Computed values

HSE run on tetragonal Be2P4SiSn (001) surface (I-4), terminated by half a plane of BeSn over 2 P, from the bulk band edges finished: surface electron affinity χ = 3.60 eV